First-principles data

| crystal | symmetry | theory | result |
|---|---|---|---|
| NbMo2Al | P42/mmc | r2SCAN meta-GGA | volume of the unit cell (8 atoms) 126.7 Å³ |
| orthorhombic Sn2C3Si3 | #38 | DFT (PBEsol) | volume of the unit cell 240.1 Å³; number of atoms in the cell 16 |
| HfSiO4 | Cmmm | MACE-MPA-0 (machine-learned potential) | cell volume V (12 atoms) 122.3 Å³ |
| triclinic C11H19ClNNbOSi | #2 | r2SCAN+rVV10 | volume of the conventional unit cell 695.8 Å³; number of atoms in the cell 70 |
| Ta7Co6 | R-3m | DFT (PBEsol) | volume of the conventional unit cell (hexagonal axes, Z = 3) 540.1 Å³; volume per atom 13.85 Å³ |
| rhombohedral In3Ga2As2P3 | #160 | GAM | unit-cell volume (hexagonal axes) 773.3 Å³; number of formula units Z 3; volume per atom 25.78 Å³ |
| fluorite-type CoSi2 | Fm-3m | r2SCAN meta-GGA | unit cell volume (12 atoms) 150.1 Å³ |
| trigonal CaI2 | #164 | MS2 | unit cell volume 130.5 Å³; number of formula units Z 1 |
| tetragonal LaScInN3 | #107 | PET-MAD-S 1.6 (machine-learned potential) | volume of the conventional unit cell (12 atoms) 173.7 Å³ |
| alpha-MoSi2 | - | r2SCAN+rVV10 | unit cell volume 79.80 Å³; number of atoms in the cell 6 |
| tetragonal BaPbSe2 | #123 | PET-OMat-S (machine-learned potential) | unit cell volume (Z = 1) 135.3 Å³ |
| tetragonal ScTiCu4GaAl | #123 | r2SCAN meta-GGA | unit cell volume 111.1 Å³; number of formula units Z 1; volume per atom 13.88 Å³ |
| orthorhombic Ag3PS4 | #31 | r2SCAN meta-GGA | unit-cell volume 343.7 Å³; number of atoms in the cell 16; volume per atom 21.48 Å³ |
| monoclinic NaSc2AuO4 | #12 | DFT (PBE) | unit-cell volume (Z = 2) 229.5 Å³ |
| rhombohedral SrMg2Pt | #160 | r2SCAN meta-GGA | unit cell volume (hexagonal axes, 12 atoms) 316.0 Å³ |
| B11 TiAg | P4/nmm | r2SCAN meta-GGA | conventional cell volume (4 atoms) 68.52 Å³ |
| orthorhombic InCuO | #67 | DFT (PBEsol) | unit-cell volume 204.3 Å³; number of formula units Z 4 |
| MgTiS3 | P1 | AM05 | volume of the unit cell (10 atoms) 198.1 Å³ |
| orthorhombic Na2CuP | #63 | r2SCAN meta-GGA | volume of the unit cell 310.2 Å³; number of formula units Z 4 |
| GaAlSe3 | R-3 | MACE-MPA-0 (machine-learned potential) | cell volume (hexagonal axes, 30 atoms) 659.0 Å³ |
| Ti3Sn2B4 | P-3m1 | r2SCAN meta-GGA | cell volume (Z = 1) 114.4 Å³ |
| rhombohedral Cd4HgTe5 | #160 | WC | volume of the conventional unit cell (hexagonal axes) 1017 Å³; number of formula units Z 3 |
| Ti3MnRh2Al3 | P-62m | r2SCAN meta-GGA | conventional cell volume (9 atoms) 131.1 Å³ |
| tetragonal Ta3Nb3CN5 | #99 | PET-OMat-S (machine-learned potential) | conventional cell volume 132.1 Å³; number of atoms in the cell 12; volume per atom 11.01 Å³ |
| tetragonal Sc2TaNbO8 | #82 | PET-MAD-S 1.6 (machine-learned potential) | unit cell volume 261.6 Å³; number of atoms in the cell 24 |
| Ti2AlC MAX phase | #194 | PET-OMat-S (machine-learned potential) | unit-cell volume (8 atoms) 112.0 Å³ |
| orthorhombic YPtGaO5 | #19 | r2SCAN+U | unit cell volume (32 atoms) 352.6 Å³ |
| tetragonal SrCuCrAs2 | #119 | r2SCAN meta-GGA | volume of the unit cell 205.3 Å³; number of atoms in the cell 10 |
| Sr2Pt2Ga | C2/c | r2SCAN meta-GGA | unit-cell volume (Z = 4) 469.6 Å³ |
| triclinic Ni2Pd3Au2O8 | #2 | r2SCAN+U | volume of the unit cell (15 atoms) 207.8 Å³; volume per atom 13.85 Å³ |
| Fe7Ni | Im-3m | SevenNet-0 (machine-learned potential) | unit cell volume (Z = 2) 188.0 Å³; volume per atom 11.75 Å³ |
| γ-Nb4N3 | I4/mmm | DFT-LDA | cell volume (Z = 2) 160.4 Å³; volume per atom 11.46 Å³ |